Simulation summary

RaSc2O4 [Pnma] by an independent-particle absorption spectrum (r2SCAN, shifted to HSE06's gap) → long-wave birefringence by independent particles 0.056, spread of the onset of absorption between polarisations 0.20 eV, long-wave refractive index by independent particles 2.04, electronic permittivity by independent particles 4.16, absorption coefficient at 589 nm 0.00 per μm, birefringence at 589 nm, if that lies below the direct gap 0.059
SrLaNbVO6 [Pc] by r2SCAN+U with independent particles and r2SCAN+U's gap, at long wavelengths → long-wave birefringence by independent particles 0.063, long-wave refractive index by independent particles 2.74
tetragonal SrBi4Ti4O15 by r2SCAN with independent particles and HSE06's gap, at long wavelengths → long-wave birefringence by independent particles 0.049, long-wave refractive index by independent particles 2.44